| Compound | Symmetry | Method | Result |
|---|---|---|---|
| ITe₄ThY | Amm2 | r²SCAN+rVV10 | volume of the unit cell 483.8 Å³; number of formula units Z 2 |
| P₃W₂ | C2/m | PBEsol | volume of the unit cell (Z = 4) 302.6 Å³; volume per atom 15.13 Å³ |
| Br₂I₄InRb₂Sc | P-1 | r²SCAN+D3(BJ)-ATM+SOC | volume of the unit cell 410.6 Å³; number of atoms in the cell 10 |
| Au₄PdSr | P-6m2 | HISS+SOC | volume of the unit cell 123.6 Å³; number of formula units Z 1; volume per atom 20.61 Å³ |
| Ga₂PoSe₄ | I4/m | r²SCAN+D3(BJ) | volume of the unit cell (14 atoms) 370.8 Å³; volume per atom 26.49 Å³ |
| ordered In₀.₂Ga₀.₈N | I-4m2 | PBEsol | volume of the unit cell (20 atoms) 242.3 Å³; volume per atom 12.12 Å³ |
| BiDyNa₂S₄ | P2/m | r2SCAN | volume of the unit cell 186.1 Å³; number of formula units Z 1 |
| BBrCa₂N₂ | R-3m | LDA | volume of the unit cell (hexagonal axes, 18 atoms) 313.4 Å³ |
| RbNaLiMn3P3 | P4mm | r²SCAN+rVV10 | volume of the unit cell (Z = 2) 351.7 Å³; volume per atom 19.54 Å³ |
| HfTiPt2W2 | Imm2 | HSE03 | volume of the unit cell 205.5 Å³; number of formula units Z 2; volume per atom 17.12 Å³ |
| Pb₃Se₄Sn | P4/mmm | r2SCAN | volume of the unit cell 231.8 Å³; number of atoms in the cell 8 |
| periclase (MgO) | - | revTPSS | volume of the unit cell (Z = 4) 75.54 Å³; volume per atom 9.442 Å³ |
| BaOSZn | Cmcm | r²SCAN+rVV10 | volume of the unit cell (Z = 4) 307.4 Å³; volume per atom 19.21 Å³ |
| PbFCl-type FLaS | - | PET-MAD-S 1.6 (machine-learned potential) | volume of the unit cell (6 atoms) 114.7 Å³ |
| AuCuMg₃Y₂ | Amm2 | rMS-RPBEl | volume of the unit cell 333.3 Å³; number of atoms in the cell 14 |
| Mo₃P | Pm-3n | PBEsol | volume of the unit cell 112.3 Å³; number of formula units Z 2 |
| ordered In₀.₁₂₅Ga₀.₈₇₅Se | P3m1 | PET-OMAD-S+D3(BJ) (machine-learned potential) | volume of the unit cell (16 atoms) 374.1 Å³ |
| Y3Co2Si3 | C2/m | r2SCAN | volume of the unit cell (16 atoms) 303.2 Å³ |
| InB4NAs4 | R3m | HSE06 | volume of the unit cell (hexagonal axes, Z = 3) 422.1 Å³ |
| AuBrTe | P2₁/c | r²SCAN+rVV10 | volume of the unit cell (Z = 4) 346.3 Å³ |
| B₄LuRu₄ | P4₂/nmc | PBE | volume of the unit cell 208.6 Å³; number of formula units Z 2; volume per atom 11.59 Å³ |
| AlAu₃Pd₄ | I4/mmm | PBEsol | volume of the unit cell 245.1 Å³; number of formula units Z 2 |
| Al₂CNOSc | R-3m | PBEsol | volume of the unit cell (hexagonal axes) 399.3 Å³; number of formula units Z 6 |
| FH₅O₂ | P2₁ | r²SCAN+rVV10 | volume of the unit cell (16 atoms) 129.3 Å³ |